First-principles data

monoclinic O8 P2 Sr1 Te1 (#14) by DFT (r2SCAN) => hole effective mass at 23° from the c axis 6.2 m_0, b-axis hole effective mass 8.2 m_0, m*_h (12° off [101]) 9.5 m_0
triclinic Na3 O6 Ti2 V1 (#2) by r2SCAN+U => m*_h (4° off [01−1]) 33 m_0
monoclinic Br8 Ca1 Sn2 Sr1 (#10) by r2SCAN+rVV10 => m_h* (16° from c*) 0.66 m_0, m_h* (16° from a) 2.2 m_0, b-axis hole effective mass 5.1 m_0
monoclinic Mg1 O6 Pm2 Ti1 (#14) by DFT (r2SCAN) => m_h* (6° from c*) 2.6 m_0, b-axis hole effective mass 3.6 m_0, m_h* (6° from a) 4.3 m_0
triclinic C6H4BF3N2Se (#2) by r2SCAN+rVV10 => m*_h (5° off [111]) 2.6 m_0, m_h* (8° from a) 5.8 m_0, m*_h (4° off [01−1]) 30 m_0
trigonal Ag1 F6 Na1 Pt1 (#163) by DFT (r2SCAN) => hole effective mass in the ab plane 4.2 m_0, hole effective mass along c 2.6 m_0
triclinic C14H32B2MnO18 (#2) by r2SCAN+rVV10 => hole effective mass m_h* at 4° from [010] 29 m_0
Si clathrate V by DFT (r2SCAN) => hole effective mass in the ab plane 1.9 m_0, hole effective mass along c 0.73 m_0 [measured: Si (Fd-3m): hole mass 0.5 m_e (density-of-states); Si (phase not stated): hole mass 0.16 m_e (smallest effective mass)]
orthorhombic CH6ClNO (#57) by r2SCAN+rVV10 => hole effective mass along c 0.60 m_0, b-axis hole effective mass 5.5 m_0, hole effective mass along [100] 7.1 m_0
monoclinic As1 Pa1 S4 (#5) by r2SCAN+rVV10 => hole effective mass at 3° from the c axis 0.39 m_0, b-axis hole effective mass 1.6 m_0, hole eff. mass (3° from bc-plane normal) 3.4 m_0
monoclinic Cl5 Mn1 Sr1 Tl1 (#15) by r2SCAN+U+rVV10 => hole effective mass along [100] 2.0 m_0, b-axis hole effective mass 40 m_0
BiCoO(AsO4) (P-1) by r2SCAN+U => hole effective mass m_h* at 13° from [010] 4.5 m_0, m_h* (30° from a) 8.4 m_0, m_h* (24° from c*) 12 m_0